DFT results

| crystal | symmetry | theory | result |
|---|---|---|---|
| titanium vanadium niobium oxide TiV$_{2}$NbO$_{8}$ | Cmm2 | GGA-PBEsol | volume of the unit cell 250.5 Å³; number of formula units Z 2 |
| rubidium thallium iodide RbTlI$_{2}$ | R$\bar{3}$m | SevenNet-l3i5 (machine-learned potential) | unit cell volume (hexagonal axes) 581.3 Å³; number of atoms in the cell 12 |
| lanthanum iron rhodium oxide La$_{2}$FeRhO$_{6}$ | P2$_{1}$/c | r²SCAN+U | volume of the conventional unit cell (Z = 2) 246.8 Å³ |
| cadmium mercury selenide Cd$_{4}$HgSe$_{5}$ | I$\bar{4}$m2 | Stillinger-Weber (force field) | unit cell volume 555.5 Å³; number of formula units Z 2 |
| cesium calcium cobalt phosphide CsCaCo$_{4}$P$_{4}$ | P4/mmm | GGA-PBEsol | unit cell volume (10 atoms) 167.5 Å³ |
| BaSrNiAsO6 | F-43m | MACE-MPA-0 (machine-learned potential) | unit cell volume (Z = 4) 500.8 Å³ |
| intermetallic CaCoGa$_{4}$ | Pmma | GGA-PBEsol | volume of the conventional unit cell 200.0 Å³; number of formula units Z 2; volume per atom 16.67 Å³ |
| calcium manganese nickel phosphide CaMnNi$_{2}$P$_{2}$ | P$\bar{3}$m1 | GGA-PBEsol | unit cell volume 85.02 Å³; number of formula units Z 1; volume per atom 14.17 Å³ |
| B19 TiNi | - | r2SCAN meta-GGA | unit cell volume 53.51 Å³; number of formula units Z 2 |
| hafnium zirconium oxide Hf$_{3}$ZrO$_{8}$ | Pmmm | GGA-PBEsol | unit cell volume 127.4 Å³; number of formula units Z 1 |
| indium gallium aluminum phosphide InGa$_{2}$AlP$_{4}$ | Cm | DFT-LDA | cell volume 339.7 Å³; number of atoms in the cell 16; volume per atom 21.23 Å³ |
| intermetallic MoPd$_{3}$ | Pmmn | r2SCAN meta-GGA | cell volume V (Z = 2) 118.5 Å³ |
| intermetallic Co$_{6}$PtNi$_{5}$ | Immm | r2SCAN meta-GGA | unit cell volume 266.9 Å³; number of atoms in the cell 24 |
| barium silicide Ba$_{6}$Si | P2$_{1}$/c | r2SCAN meta-GGA | unit cell volume (Z = 8) 3106 Å³ |
| intermetallic HfTa$_{4}$Mo$_{5}$ | P4/mmm | r2SCAN meta-GGA | volume of the unit cell (10 atoms) 169.2 Å³; volume per atom 16.92 Å³ |
| vacancy-ordered double perovskite K$_{2}$TiCl$_{6}$ | Fm$\bar{3}$m | GGA-PBEsol | conventional cell volume (Z = 4) 916.8 Å³; volume per atom 25.47 Å³ |
| 1T-TiTe2 | P-3m1 | DFT-LDA | cell volume V (3 atoms) 76.25 Å³; volume per atom 25.42 Å³ |
| intermetallic Cs$_{3}$YBi$_{2}$ | Ibam | r²SCAN+rVV10 | cell volume V (Z = 4) 1231 Å³ |
| Ca2Ta3NbRu6 | I4mm | r2SCAN meta-GGA | cell volume 412.4 Å³; number of formula units Z 2 |
| Ge$_{3}$Si$_{2}$C | Imm2 | HSE06 hybrid DFT | volume of the unit cell 210.9 Å³; number of atoms in the cell 12 |
| Al$_{4}$PAs$_{2}$Sb | Pmm2 | GFN1-xTB (tight binding) | unit-cell volume 178.1 Å³; number of atoms in the cell 8 |
| YB5C | P4mm | MACE-MPA-0 (machine-learned potential) | volume of the conventional unit cell 67.38 Å³; number of formula units Z 1 |
| intermetallic PtPd$_{2}$Au | P4/mmm | HSEsol | conventional cell volume (4 atoms) 60.40 Å³; volume per atom 15.10 Å³ |
| C$_{5}$N$_{4}$ | R3c | r²SCAN+D3(BJ) | volume of the unit cell (hexagonal axes, 54 atoms) 759.6 Å³ |